A nitrogen-for-oxygen substitution (NO) in CaZrSi2O7 (C2, No. 5) (Wyckoff position 2b at (0, 0.23, 0.5), most favourable chemical potential limit for the defect) was studied in r2SCAN with HSE06 band edges, where its formation energy with Fermi level in mid gap equals 1.44 eV.
Within r2SCAN with HSE06 band edges, Tm on Ca's site in Ca3Zn3Te2O12 (Ia-3d) (in the growth that favours it most) is found to have a formation energy with Fermi level in mid gap of -0.55 eV.
Within r2SCAN with HSE06 band edges, a scandium-on-copper antisite defect (ScCu) in copper scandium gallium oxide (Cu2ScGaO4) (P-3m1, No. 164) (Δμ at the growth limit of lowest defect ΔHf) (remark: further charges may be stable) is found to have a formation energy with Fermi level in mid gap of 4.39 eV.
Within r2SCAN with HSE06 band edges, a palladium monovacancy (VPd) in palladium phosphide (PdP2) (C2/c, No. 15) (Δμ at the growth limit of lowest defect ΔHf) (remark: further charges may be stable) is found to have a formation energy with Fermi level in mid gap of 2.49 eV.
F on O's site in KMgP3O9 (P-6c2) (site 12l at 0.07 0.41 0.12, in the growth that favours it most) was studied in r2SCAN with HSE06 band edges, where its formation energy with Fermi level in mid gap equals 1.29 eV.
The lithium self-interstitial (Li_{i}) in lithium titanium fluoride (LiTiF5) (C2/c, No. 15) (Δμ at the growth limit of lowest defect ΔHf) was studied in r2SCAN with HSE06 band edges (remark: further charges may be stable; Its formation energy is below zero at every Fermi level, so either the crystal takes up this defect in bulk, or a competing phase that would limit it isn't listed), where its formation energy with Fermi level in mid gap equals -1.44 eV.
Within r2SCAN+rVV10 with HSE06 band edges, a thulium-for-magnesium substitution (TmMg) in Mg3Se2S (Cc, No. 9) (4a site (0, 0.08, 0), most favorable growth conditions for the defect) (remark: further charges may be stable) is found to have a formation energy with Fermi level in mid gap of 0.15 eV.
Within r2SCAN with HSE06 band edges, Cl on S's site in 4H-ZnS (P63mc) (site 2b at 1/3 2/3 0.44, in the growth that favours it most) (remark: further charges may be stable) is found to have a formation energy with Fermi level in mid gap of 0.29 eV.
Within r2SCAN+rVV10 with HSE06 band edges, an aluminum-for-magnesium substitution (AlMg) in magnesium cadmium telluride (Mg2CdTe3) (Cc, No. 9) (4a site (0, 0.08, 0), most favorable growth conditions for the defect) is found to have a formation energy with Fermi level in mid gap of 0.07 eV.
Be on B's site in Ba2Mg(BO3)2 (R-3m) (in the growth that favours it most) was studied in r2SCAN with HSE06 band edges (remark: further charges may be stable), where its formation energy with Fermi level in mid gap equals -0.48 eV.
I vacancy in K2TeI6 (P21/c) (site 4e at 0.16 0.0 0.25, in equilibrium with the phases into which the crystal would decompose) was studied in r2SCAN+rVV10 with HSE06 band edges, where its formation energy with Fermi level in mid gap equals 0.91 eV.
Interstitial O in Ga4TiO8 (C2/m) (in the growth that favours it most) was studied in r2SCAN with HSE06 band edges, where its formation energy with Fermi level in mid gap equals 3.05 eV.
Within r2SCAN+rVV10 with HSE06 band edges, a lithium-for-magnesium substitution (LiMg) in magnesium zinc selenide (MgZnSe2) (Pna21, No. 33) (Δμ at the growth limit of lowest defect ΔHf) (remark: further charges may be stable) is found to have a formation energy with Fermi level in mid gap of 0.00 eV.
Cl on O's site in LaAsO4 (I41/a) (in the growth that favours it most) was studied in r2SCAN with HSE06 band edges, where its formation energy with Fermi level in mid gap equals 2.13 eV.
A silicon-for-gallium substitution (SiGa) in CuGa3As2Se2 (P-4m2, No. 115) (Wyckoff 1d, x = 0, y = 0, z = 0.5, most favourable chemical potentials for this defect) was studied in r2SCAN with HSE06 band edges, where its formation energy with Fermi level in mid gap equals 0.39 eV.
Within r2SCAN+rVV10 with HSE06 band edges, a silver monovacancy (VAg) in silver mercury iodide (Ag2HgI4) (P-42m, No. 111) (at the chemical potentials of the host's decomposition phases) is found to have a formation energy with Fermi level in mid gap of 0.26 eV.
A sulfur-on-selenium antisite defect (SSe) in 1T-SnSeS (Δμ at the growth limit of lowest defect ΔHf) was studied in r2SCAN+rVV10 with HSE06 band edges (remark: further charges may be stable), where its formation energy with Fermi level in mid gap equals -0.10 eV.
Within r2SCAN with HSE06 band edges, a nitrogen-for-phosphorus substitution (NP) in alpha-FeP4 (site 4e, (x, y, z) = (0.35, 0.11, 0.15), μ limit with the lowest defect E_form) is found to have a formation energy with Fermi level in mid gap of 1.75 eV.
Si on B's site in Mg2B2O5 (P-1) (site 2i at 0.2 0.68 0.36, in the growth that favours it most) was studied in r2SCAN with HSE06 band edges, where its formation energy with Fermi level in mid gap equals 1.25 eV.
Within r2SCAN with HSE06 band edges, N vacancy in Y2(CN2)3 (R-3c) (in equilibrium with the phases into which the crystal would decompose) is found to have a formation energy with Fermi level in mid gap of 1.80 eV.
Within r2SCAN+rVV10 with HSE06 band edges, a chromium-for-magnesium substitution (CrMg) in magnesium cadmium zinc selenide (MgCdZn2Se4) (I-42m, No. 121) (Δμ at the growth limit of lowest defect ΔHf) is found to have a formation energy with Fermi level in mid gap of 0.75 eV.
The hydrogen interstitial (H_{i}) in platinum sulfide (PtS) (P42/m, No. 84) (Δμ at the growth limit of lowest defect ΔHf) was studied in r2SCAN with HSE06 band edges, where its formation energy with Fermi level in mid gap equals 0.68 eV.
A selenium monovacancy (VSe) in tetradymite-type Sb2Te2Se (Δμ at the growth limit of lowest defect ΔHf) was studied in r2SCAN+rVV10 with HSE06 band edges, where its formation energy with Fermi level in mid gap equals 1.18 eV.
Within r2SCAN+rVV10 with HSE06 band edges, C vacancy in C10H10Na2O8S2 (P21/c) (site 4e at 0.49 0.13 0.85, in equilibrium with the phases into which the crystal would decompose) is found to have a formation energy with Fermi level in mid gap of 0.14 eV.